Calculated properties

* trigonal SrCaMgF6 in No. 163: r²SCAN nearest neighbours (Mg–F) 2.00 Å, nearest neighbours (Ca–F) 2.24 Å, nearest neighbours (Sr–F) 2.45 Å